Computed values

When DySb (Fm-3m) is calculated with r2SCAN+rVV10, the ħω_p is 2.48 eV, the r.m.s. Fermi speed is 7.77 ×10⁵ m/s and the ρλ is 63.4 ×10⁻¹⁶ Ω m².